Simulation summary

r2SCAN meta-GGA run on trigonal Mg2B (P-3m1) finished: theoretical band gap = 0.00 eV